I6SnSr2 in #166
functional: rev-vdW-DF2
cell volume V (hexagonal axes, Z = 3): 1180 Å³

AlIn4P4Sb in #160
functional: rev-vdW-DF2
cell volume V (hexagonal axes): 811.4 Å³
number of formula units Z: 3
volume per atom: 27.05 Å³

F7IrK in #146
functional: r²SCAN
cell volume V (hexagonal axes, 27 atoms): 415.5 Å³
volume per atom: 15.39 Å³

Li2ReBr6 in P-31m
functional: r2SCAN+rVV10
cell volume V (9 atoms): 230.0 Å³

Pd3PtW2 in #25
functional: PBEsol
cell volume V (Z = 1): 88.13 Å³

sodium metavanadate (NaVO3) in #9
functional: r²SCAN
cell volume V: 218.6 Å³
number of atoms in the cell: 20

Y2Fe3Ir in R-3m
functional: r²SCAN
cell volume V (hexagonal axes): 308.3 Å³
number of atoms in the cell: 18

InAl3O6 in R-3
functional: SevenNet-l3i5+D3(BJ) (machine-learned potential)
cell volume V (hexagonal axes): 578.2 Å³
number of formula units Z: 6
volume per atom: 9.636 Å³